r2SCAN+rVV10 gives hexagonal NiSb(10-10) on a trigonal ZrS2(0001) substrate a shortest distance across of 2.95 Å and an interface dipole of -0.676 eV.
r2SCAN+rVV10 gives TaN(10-10) (P-6m2) on a cubic RbF(100) substrate a shortest distance across of 3.14 Å and an interface dipole of 1.75 eV.
r2SCAN+rVV10 predicts that L21 Co2FeAl(111) on a trigonal La2O3(0001) substrate has a shortest distance across of 1.85 Å and an interface dipole of 1.93 eV.
r2SCAN+rVV10 predicts that ε-Cu15Si4(100) on a SnSe(010) (Cmcm) substrate has a shortest distance across of 2.48 Å and an interface dipole of 0.781 eV.